Simulation summary

| compound | symmetry | functional | result |
|---|---|---|---|
| monoclinic Sr₄Zr₄O₁₁ | Pm | DFT (r2SCAN) | elastic constant (C11) 257 GPa; elastic constant (C12) 85.2 GPa; elastic constant (C13) 100 GPa; elastic constant (C22) 212 GPa; elastic constant (C23) 79.9 GPa; elastic constant (C33) 266 GPa |
| monoclinic La₈In₃ | C2/m | DFT (r2SCAN) | elastic constant (C11) 55.0 GPa; elastic constant (C12) 27.1 GPa; elastic constant (C13) 18.7 GPa; elastic constant (C22) 65.7 GPa; elastic constant (C23) 33.6 GPa; elastic constant (C33) 46.7 GPa |
| Zr2NiGeSi | C2/m | DFT (r2SCAN) | elastic constant (C46) 5.5 GPa |
| TiMnAs | Pnma | DFT (r2SCAN) | elastic constant (C11) 212 GPa; elastic constant (C12) 84.0 GPa; elastic constant (C13) 47.7 GPa; elastic constant (C22) 188 GPa; elastic constant (C23) 66.1 GPa; elastic constant (C33) 230 GPa |
| C14H20N6NiS4 | P-1 | r²SCAN+rVV10 | elastic constant (C44) 10.3 GPa; elastic constant (C55) 1.1 GPa; elastic constant (C66) 2.7 GPa; elastic constant (C14) -0.9 GPa; elastic constant (C15) -0.6 GPa; elastic constant (C16) 0.8 GPa |
| ZnMnAl4Se8 | C2 | r²SCAN and HSE06 | elastic constant (C46) 0.0 GPa |
| orthorhombic NiSbF | Pmn2₁ | DFT (r2SCAN) | elastic constant (C11) 91.6 GPa; elastic constant (C12) 43.9 GPa; elastic constant (C13) 45.4 GPa; elastic constant (C22) 106 GPa; elastic constant (C23) 42.8 GPa; elastic constant (C33) 69.8 GPa |
| C12H14Cl4N2O2U | P-1 | r²SCAN+rVV10 | elastic constant (C24) 0.4 GPa; elastic constant (C25) -2.1 GPa; elastic constant (C26) 3.1 GPa; elastic constant (C34) 2.4 GPa; elastic constant (C35) -6.0 GPa; elastic constant (C36) 1.4 GPa |
| monoclinic CaTeO₃ | P2₁ | DFT (r2SCAN) | elastic constant (C46) -2.1 GPa |
| tetragonal CaMg₂MnSe₄ | I4/mmm | DFT (r2SCAN) | elastic constant (C11) 119 GPa; elastic constant (C12) 28.1 GPa; elastic constant (C13) 35.6 GPa; elastic constant (C33) 129 GPa; elastic constant (C44) 38.6 GPa; elastic constant (C66) 35.3 GPa |
| monoclinic Cs₂Mg(SCN)₄·2H₂O | C2/c | r²SCAN+rVV10 | elastic constant (C46) 2.7 GPa |
| tetragonal MgCdZn₂S₄ | I4̄2m | DFT (r2SCAN) | elastic constant (C11) 86.4 GPa; elastic constant (C12) 58.1 GPa; elastic constant (C13) 58.3 GPa; elastic constant (C33) 92.6 GPa; elastic constant (C44) 34.8 GPa; elastic constant (C66) 38.4 GPa |
| rhombohedral C₁₂H₂₈Br₁₂Cu₆N₄Pb | R3̄ | r²SCAN+rVV10 | elastic constant (C15) -0.8 GPa |
| triclinic Pd₂CrO₆ | P1̄ | r²SCAN+rVV10 | elastic constant (C44) 76.2 GPa; elastic constant (C55) 79.6 GPa; elastic constant (C66) 50.0 GPa; elastic constant (C14) 28.7 GPa; elastic constant (C15) 2.6 GPa; elastic constant (C16) 3.7 GPa |
| InGa2Sb3 | Cc | r²SCAN+rVV10 | elastic constant (C11) 97.5 GPa; elastic constant (C12) 32.9 GPa; elastic constant (C13) 26.3 GPa; elastic constant (C22) 98.0 GPa; elastic constant (C23) 26.5 GPa; elastic constant (C33) 103 GPa |
| monoclinic SnNTe | P2₁/c | r²SCAN+rVV10 | elastic constant (C11) 11.9 GPa; elastic constant (C12) 0.3 GPa; elastic constant (C13) 2.4 GPa; elastic constant (C22) 52.2 GPa; elastic constant (C23) 27.5 GPa; elastic constant (C33) 48.4 GPa |
| Ni2IrPdSi2 | P4mm | DFT (r2SCAN) | elastic constant (C11) 282 GPa; elastic constant (C12) 217 GPa; elastic constant (C13) 183 GPa; elastic constant (C33) 398 GPa; elastic constant (C44) 90.3 GPa; elastic constant (C66) 124 GPa |
| orthorhombic FeNiSi | Pnma | DFT (r2SCAN) | elastic constant (C11) 198 GPa; elastic constant (C12) 147 GPa; elastic constant (C13) 111 GPa; elastic constant (C22) 276 GPa; elastic constant (C23) 127 GPa; elastic constant (C33) 354 GPa |
| MgPd6Bi | P4/mmm | DFT (r2SCAN) | elastic constant (C11) 223 GPa; elastic constant (C12) 84.7 GPa; elastic constant (C13) 129 GPa; elastic constant (C33) 176 GPa; elastic constant (C44) 64.3 GPa; elastic constant (C66) 21.9 GPa |
| Sc2MgRh5B2 | P4/mbm | DFT (r2SCAN) | elastic constant (C11) 288 GPa; elastic constant (C12) 122 GPa; elastic constant (C13) 128 GPa; elastic constant (C33) 293 GPa; elastic constant (C44) 88.2 GPa; elastic constant (C66) 103 GPa |
| kotulskite (PdTe) | - | DFT (r2SCAN) | elastic constant (C11) 137 GPa; elastic constant (C12) 106 GPa; elastic constant (C13) 78.0 GPa; elastic constant (C33) 148 GPa; elastic constant (C44) 16.0 GPa |
| monoclinic Sr₂YPtO₆ | P2₁/c | DFT (r2SCAN) | elastic constant (C46) 3.5 GPa |
| rhombohedral Ca₃SeF₃ | R3̄ | DFT (r2SCAN) | elastic constant (C15) -0.1 GPa |
| monoclinic BaLaCoO₄ | Cm | r²SCAN+U | elastic constant (C46) -2.3 GPa |